Simulation summary

crystal; space group; theory; remark; result
LaCo2Ga; P63/mmc, no. 194; PBEsol+SOC; another spin order may be lower; total magnetic moment per formula unit 1.21 μB
TlCoCl3; P63/mmc; r2SCAN+U+rVV10; -; magnetic moment per formula unit 0.00 μB
Li5Ga4; P-3m1, no. 164; r²SCAN; -; total magnetic moment per formula unit 0.00 μ_B
YCo2Al3; P6/mmm, no. 191; r²SCAN; -; magnetic moment 0.00 μB per formula unit
Tl2PbCuCl6; I4mm, no. 107; r2SCAN+rVV10; -; magnetic moment 0.00 μB/formula unit
MgZnFe4O8; F-43m, no. 216; r2SCAN+U; -; total spin moment 0.00 μB per formula unit
1T-titanium diselenide; P-3m1, no. 164; rev-vdW-DF2; -; magnetic moment per formula unit 0.00 μB
Ca4Fe9O17; C2; r2SCAN+rVV10; -; net magnetic moment 14.00 μB per formula unit
Ca3Co5O10; P-1; r2SCAN+U; -; magnetic moment 3.00 μB/formula unit
patronite vanadium tetrasulfide; C2/c, no. 15; r2SCAN+rVV10; -; total magnetic moment per formula unit 0.00 μB
praseodymium stannate (Pr2Sn2O7); Fd-3m, no. 227; r²SCAN; 4f moments left out; magnetic moment 0.00 μB/formula unit
Ba2PtSi3; Fmmm; r²SCAN; -; magnetic moment 0.00 μB/formula unit
RbNaO2; P63/mmc, no. 194; r²SCAN; -; magnetic moment 0.00 μB/formula unit
BaNi3V2O8(OH)2; R-3m, no. 166; r2SCAN+U; -; total spin moment 0.00 μB per formula unit
Ba5Y8Mn4O21; I4/m, no. 87; r2SCAN+U; -; total magnetic moment per formula unit 0.00 μB
Mn2NiN; P63/mmc, no. 194; r²SCAN; -; magnetic moment per formula unit 0.00 μB